Simulation summary

In2GaFe3 (P4/mmm) by DFT (r2SCAN) (remark: doubtful: it relaxed to a cell whose proportions differ from the given one's by over 8%; another spin order may be lower) => net magnetic moment 7.30 μB/formula unit
CaFe2ScN3 (Pmmm) by DFT (r2SCAN) => net magnetic moment 0.00 μB/formula unit
selenium(II) chloride (SeCl2) (P41212) by r2SCAN+D4 => net magnetic moment 0.00 μB/formula unit
Mo5Ge3 (P63/mcm) by BEEF-vdW => net magnetic moment 0.00 μB/formula unit
silver monobromide (AgBr) (Cmcm) by r2SCAN+rVV10 => net magnetic moment 0.00 μB/formula unit
SnRhBa2 (R3m) by r2SCAN+rVV10 => net magnetic moment 0.00 μB/formula unit
L12 Rh3Th by MS2 => net magnetic moment 0.00 μB/formula unit
Pb4Pt6P (P-6m2) by DFT (r2SCAN) => net magnetic moment 0.00 μB/formula unit
La2SnSe (I41/amd) by r2SCAN+rVV10 => net magnetic moment 0.00 μB/formula unit
HfOsIrAl (F-43m) by DFT (r2SCAN) => net magnetic moment 0.00 μB/formula unit
V7Sc6C12 (R-3) by DFT (r2SCAN) => net magnetic moment 0.00 μB/formula unit
2H-YCuO2 (P63/mmc) by DFT (r2SCAN) => net magnetic moment 0.00 μB/formula unit
Cs3TlMn2Br8 (P-3m1) by r2SCAN+U+rVV10 => net magnetic moment 0.00 μB/formula unit
Co3ScB2 (P6/mmm) by DFT (PBE) => net magnetic moment 0.00 μB/formula unit
Fe3Ge (Pm-3m) by BLYP => net magnetic moment 6.34 μB/formula unit
uranium monobismuthide (UBi) (Pm-3m) by rVV10 => net magnetic moment 3.00 μB/formula unit